First-principles data

IrRu5 (space group Cmmm), -2% equibiaxial strain in (001); PET-OMAD-S (machine-learned potential); volume per atom 13 A^3/atom